Q: What does r²SCAN give for In2Se3 (No. 160)?
A: The electronic permittivity by r2SCAN is 7.23.
In the lab, In2Se3 (phase not stated) shows an electronic permittivity of 9.53.